DFT results

amorphous HfO2 with a PtTa metal gate was studied in DFT (r2SCAN) (remark: a learned potential made the glass; this method failed a lab check: effective work function on HfO₂), where its EWF equals 4.03 eV.